Simulation summary

- Hf12Re5Os4Au5 (space group P4/mmm): r2SCAN unit-cell volume 459.7 Å³, number of formula units Z 1
- BaCaOS (space group R3m, No. 160): SevenNet-l3i5+D3(BJ) (machine-learned potential) volume of the conventional unit cell (hexagonal axes) 262.8 Å³, number of formula units Z 3, volume per atom 21.90 Å³
- Ca2In (space group Cmcm, No. 63): r²SCAN+D3(BJ) (remark: doubtful: the cell's symmetry or starting geometry may have kept it from a lower structure) unit-cell volume (Z = 4) 385.9 Å³
- AuCuSb (space group P213, No. 198): r2SCAN unit cell volume 233.0 Å³, number of atoms in the cell 12, volume per atom 19.41 Å³
- Pt3Ru (space group Pm-3m, No. 221): BEEF-vdW unit-cell volume (Z = 1) 61.58 Å³, volume per atom 15.39 Å³
- InGaAs2 (space group Pmc21): PBE cell volume V 212.8 Å³, number of formula units Z 2, volume per atom 26.60 Å³
- Al3CuIrNiY3 (space group P-6, No. 174): SevenNet-0 (machine-learned potential) volume of the conventional unit cell 171.9 Å³, number of formula units Z 1
- SrTa2O6 (space group C2/m): PBEsol conventional cell volume (18 atoms) 262.2 Å³, volume per atom 14.57 Å³
- AsBiTe3 (space group R3m, No. 160): HSE06+D3 cell volume V (hexagonal axes, 15 atoms) 435.6 Å³, volume per atom 29.04 Å³
- Al3Ga2Ta2Zn (space group P-4m2, No. 115): r2SCAN cell volume 123.4 Å³, number of atoms in the cell 8
- P6Si2Sr5 (space group Pbam, No. 55): r2SCAN unit cell volume (Z = 2) 650.3 Å³
- ordered As2S0.5Se2.5 (space group C2/m, No. 12): PBEsol cell volume (20 atoms) 457.1 Å³
- N7TaZr6 (space group R-3, No. 148): r2SCAN conventional cell volume (hexagonal axes) 496.0 Å³, number of atoms in the cell 42, volume per atom 11.81 Å³
- CdGaBiSe (space group P63mc): r²SCAN+D4 unit cell volume (8 atoms) 240.2 Å³
- AgBa6O2 (space group C2/c, No. 15): HSE06 cell volume (36 atoms) 1698 Å³
- Mo2NbSi6 (space group C222, No. 21): HSE06 volume of the conventional unit cell (Z = 2) 244.2 Å³, volume per atom 13.57 Å³